C1 Cr1 Mn2 Ti3 (space group Fd-3m, no. 227)
functional: DFT (r2SCAN)
maximum local magnetic moment: 2.99 μ_B
magnetization: 0.29 T
modulus of the electron spin polarization P(E_F): 13 %

Rb2LiYI6 (space group Fm-3m), on the lattice of Cs2LiYI6
functional: WC
lowest zone-center optical phonon frequency (negative if imaginary): -25.60 cm⁻¹

Ag1 Al1 Ga6 (space group P-1, no. 2)
functional: DFT (r2SCAN)
⟨q_Bader⟩(Ag): -0.37 e
⟨q_Bader⟩(Ga): -0.12 e
⟨q_Bader⟩(Al): 1.06 e

Fd-3m YPt2(111) on P6/mmm CoSn(0001)
functional: r2SCAN+rVV10
work per unit area to separate the interface into two free surfaces: 3.60 J/m^2
minimum interfacial distance: 2.52 Å
contact potential difference Φ(YPt₂) − Φ(CoSn): 0.263 eV

As2 Se3 Si3 (space group C2, no. 5)
functional: r2SCAN+rVV10
atomic volume: 23.5 Å3/atom

As1 Cu1 Ga2 S1 Se1 (space group C222₁, no. 20)
functional: MVS
harmonic average of the effective mass of holes over crystal directions: 0.412 m0

CdCl2-type NiCl2 (space group R-3m)
functional: r2SCAN+U+rVV10
remark: without LO-TO splitting
highest phonon wavenumber at q = 0 (without LO–TO splitting): 283 cm⁻¹

GaTaO4 (space group Pnc2)
functional: DFT (r2SCAN)
hole effective mass along the c axis: 0.98 m0
m_h* along a: 5.7 m0
b-axis hole effective mass: 9.9 m0

Ga2 Sn1 Te1 (space group I-42d, no. 122)
functional: DFT (r2SCAN)
density: 5.35 g/cm^3
ΔE vs. competing phases: 36 meV per atom
cohesion energy: 2.99 eV per atom

Ag1 Au6 Pt1 (space group P4/mmm, no. 123)
functional: DFT (r2SCAN)
density of electronic states at ε_F: 0.26 per eV per atom

Fm-3m YH2(111) on P63/mmc MoSe2(0001), fit 2
functional: r2SCAN+rVV10
minimum interfacial distance: 2.73 Å
interface dipole (ID): -1.59 eV

F2 Zr1 (space group P6₃/mmc, no. 194)
functional: HSE06+D3
calculated electronic band gap: 2.45 eV

Sc5 Sn1 (space group Cmmm, no. 65)
functional: DFT (r2SCAN)
V_zz at the Sn nucleus: 2.79 ×10²¹ V/m²
η_Q(Sn): 0.83

Au8 Cu2 Mg1 (space group C2/m, no. 12)
functional: DFT (r2SCAN)
per-atom electron population of the occupied Cu(3d) states: 9.8
occupied Cu 3d band center relative to the Fermi level: -2.38 eV
per-atom electron population of the occupied Au(5d) states: 9.8
occupied Au 5d band center relative to the Fermi level: -4.59 eV

Al1 B2 Ga1 O6 (space group R-3, no. 148)
functional: DFT (r2SCAN)
electron effective mass: 0.85 m0

Zr2Cr4Si3C3 (space group C2/c)
functional: DFT (r2SCAN)
minimum chromium–carbon bond distance d_min: 1.98 Å
minimum zirconium–carbon bond distance d_min: 2.27 Å
minimum chromium–silicon bond distance d_min: 2.55 Å